Computed values

Task: estimate the r²SCAN+rVV10 result for Cl6 Mg1 Nd1 Tl1 (P-31c).
Answer: unit cell volume (Z = 2) 541.3 Å³ and volume per atom 30.07 Å³

Q: What does r²SCAN+rVV10 give for AgSrTeF (P4/nmm)?
A: The unit cell volume is 178.2 Å³ and the number of formula units Z is 2.

Task: estimate the revTPSS result for Sr2CaMg3 (P4/mmm).
Answer: unit cell volume (6 atoms) 205.8 Å³ and volume per atom 34.30 Å³

Q: What does DFT-r2SCAN give for Cu1 Zr2 (I4/mcm)?
A: The unit cell volume is 228.1 Å³ and the number of atoms in the cell is 12.

Task: estimate the PET-OMAD-S (machine-learned potential) result for ordered Ge0.5Sn2.5N4 (Pm).
Answer: unit cell volume 217.7 Å³ and number of atoms in the cell 14

Task: estimate the DFT-r2SCAN result for As10 Si7 Sr1 (P1).
Answer: unit cell volume (Z = 1) 414.9 Å³ and volume per atom 23.05 Å³

Q: What does MACE-MPA-0 (machine-learned potential) give for L10 NiCu?
A: The unit cell volume (Z = 1) is 22.93 Å³.

Q: What does PET-OMat-S (machine-learned potential) give for VZr2N3 (P-3m1)?
A: The unit cell volume (6 atoms) is 66.44 Å³.

Q: What does DFT-PBEsol give for Sr4 Zn1 (I4/mmm)?
A: The unit cell volume (Z = 2) is 418.2 Å³ and the volume per atom is 41.82 Å³.

Task: estimate the DFT-PBEsol result for Cd5SSeTe3 (R3m).
Answer: unit cell volume (hexagonal axes) 929.7 Å³ and number of formula units Z 3

Q: What does DFT-r2SCAN give for Ru3 W1 (P6_3/mmc)?
A: The unit cell volume (8 atoms) is 112.3 Å³.

Q: What does GFN1-xTB (tight binding) give for Mo3 Re1 S8 (Imm2) (remark: doubtful: it relaxed to a cell whose proportions differ from the given one's by over 8%)?
A: The unit cell volume (Z = 2) is 425.7 Å³.